formula & symmetry & system & method & remark & result \\
\hline
ZnGaInO$_4$ & P2/m & oxygen–zinc divacancy, an ordered alloy & r²SCAN & - & pairing energy (Vac$_{\mathrm{O}}$ (q = +2) + Vac$_{\mathrm{Zn}}$ (q = -2) → (Vac$_{\mathrm{O}}$–Vac$_{\mathrm{Zn}}$) (q = 0), positive = bound) 2.06 eV \\
Au$_6$PdHf$_2$ & C2/m & - & r²SCAN & - & Hf 5d partial density of states at the Fermi level per eV per Hf atom 0.74; Pd 4d partial density of states at the Fermi level per eV per Pd atom 0.16; Au 5d partial density of states at the Fermi level per eV per Au atom 0.086 \\
amorphous As21Sb16Se50Te13 & - & - & r2SCAN+rVV10 & a learned potential made the glass; its conductivities tend to be high & Cahill-Watson-Pohl minimum thermal conductivity at T = 300 K 0.26 W m⁻¹ K⁻¹; Cahill minimum lattice thermal conductivity κ$_{min}$ at high temperature 0.26 W m⁻¹ K⁻¹; longitudinal sound velocity 2.22 km s⁻¹; S-wave velocity 1.19 km s⁻¹ \\
Sn$_2$Mg$_2$AsP$_3$ & C2 & - & r2SCAN+rVV10 & - & elastic modulus c$_{44}$ 36.4 GPa; elastic modulus c$_{55}$ 24.7 GPa; elastic modulus c$_{66}$ 38.9 GPa; elastic modulus c$_{15}$ -11.8 GPa; elastic modulus c$_{25}$ 1.1 GPa; elastic modulus c$_{35}$ 9.4 GPa \\
C$_4$H$_2$O$_4$Pb & P2$_1$/c & - & r2SCAN+rVV10 & - & elastic modulus c$_{46}$ 1.3 GPa \\
Rb$_2$CaH$_4$(001)/CuGaS$_2$(110) & - & - & r2SCAN+rVV10 & - & separation work 0.452 J/m2; shortest nearest-neighbor distance across the interface 1.58 Å; interface dipole potential step ΔV -1.60 eV \\
WInLaO$_6$(10$\bar{1}$2) surface & P$\bar{3}$1c & terminated by O over 2 O, from the bulk band edges & r²SCAN & - & surface electron affinity χ 4.0 eV \\
Al$_7$YN$_8$(001) surface & Cm & terminated by Al$_2$N over N, from the bulk band edges & HSE06 & - & VBM depth below vacuum 6.7 eV \\
Ag$_2$YSr & P4/mmm & - & r²SCAN & - & calculated E$_g$ 0.0 eV \\
ordered Mg$_{0.5}$Zn$_{0.5}$O & P3m1 & - & a fit to the RPA's screening (on r2SCAN's bands) & - & inverse screening length 1.36 Å⁻¹ \\
Fm-3m Cs2PbCl6(100) on I4/mmm Ca4Sb2O(001) & - & - & r2SCAN+rVV10 & - & separation work 0.274 J/m2; shortest nearest-neighbor distance across the interface 2.63 Å; interface dipole potential step ΔV 0.684 eV \\
InAlP2 & P-4m2 & interstitial Al & r2SCAN with HSE06 band edges & further charges may be stable & zero-phonon line energy E$_{ZPL}$ for capture of an electron by the defect with charge +3 1.23 eV; reorganisation energy λ for electron capture by a centre of charge +3 0.06 eV; E$_{em}$ (radiative e⁻ capture, initial charge +3) 1.17 eV; photoluminescence linewidth at 300 K for recombination of a conduction-band electron with the defect in charge state +3 0.14 eV \\